First-principles data

Crystal  Space group  Theory  Remark  Total spin moment [μB per formula unit]
Hg5O4I2  C2/m  r²SCAN+D4  -  0.00
trimanganese silicide  Fm-3m  HSE06  doubtful: the run may have ended in a false, metastable or unconverged electronic or spin state  3.0
Cu3Au-type MnNi3  -  rSCAN  -  5.50
V2CdBr6  C2/m  HSE06+D3  not the ground state  6.00
YCoSi2  Cmcm  r2SCAN  -  0.00
Sc5Co4Pd  P4/mmm  r2SCAN  -  1.28
CsErS2  R-3m  HSE06  other calculations of this phase find no net moment  3.0
Cs2K(CO3)2  C2/m  r2SCAN  -  1.00